Computed values

Calculations on GeSi3 (space group R-3m) with GFN1-xTB (tight binding) yield a unit cell volume (hexagonal axes) of 540.9 Å³ and a number of formula units Z of 6.
With r²SCAN+U, we obtain for calcium ferrite (space group P-6) a unit cell volume (21 atoms) of 226.8 Å³ and a volume per atom of 10.80 Å³.
With MACE-MPA-0 (machine-learned potential), we obtain for V3N (space group P6322) a cell volume of 93.69 Å³ and a number of formula units Z of 2.
With PET-OMat-S (machine-learned potential), we obtain for NbW2 (space group Cmmm) a unit cell volume (Z = 4) of 201.4 Å³ and a volume per atom of 16.79 Å³.
Calculations on Al2LaSi2 (space group Fmmm) with r2SCAN meta-GGA yield a volume of the unit cell (20 atoms) of 385.3 Å³ and a volume per atom of 19.27 Å³.
Calculations on InFe (space group Pm-3m) with SCAN yield a volume of the unit cell (2 atoms) of 31.95 Å³.
With GGA-PBEsol, we obtain for TaNbP2 (space group Imm2) a volume of the conventional unit cell of 124.1 Å³, a number of formula units Z of 2 and a volume per atom of 15.51 Å³.
With r2SCAN meta-GGA, we obtain for B2 IrZr a cell volume V of 35.72 Å³ and a number of formula units Z of 1.
With DFT-LDA, we obtain for Mo2WTaSe8 (space group Cm) a volume of the conventional unit cell (24 atoms) of 476.7 Å³.
Calculations on lonsdaleite (C) (space group P63/mmc) with LCBOP (force field) yield a volume of the conventional unit cell (4 atoms) of 22.69 Å³ and a volume per atom of 5.673 Å³.
With r2SCAN meta-GGA, we obtain for Na3SbO3 (space group I-43m) a volume of the conventional unit cell (Z = 8) of 847.8 Å³.
With HISS, we obtain for V2CrW3Pt6 (space group C2/m) (remark: not the ground state; doubtful) a unit-cell volume of 356.5 Å³ and a number of atoms in the cell of 24.